DFT results

According to rVV10, CdHg₃O₄ (space group No. 6) has a unit cell volume of 129.6 Å³ and a number of formula units Z of 1.
According to Stillinger-Weber (force field), Cd₃Zn₃S₄Se₂ (space group No. 8) has a volume of the conventional unit cell of 557.6 Å³, a number of atoms in the cell of 24 and a volume per atom of 23.23 Å³.